DFT results

Compound & Symmetry & Case & Theory & Median group speed of heat-carrying modes in the direction of poorest heat conduction [km/s] & Median τ$_{ph}$ (heat carriers, lowest-κ direction) [ps] \\
\hline
CsErSiS$_4$ & No. 19 & at 300 K & r²SCAN+rVV10 & 1.3 & 13 \\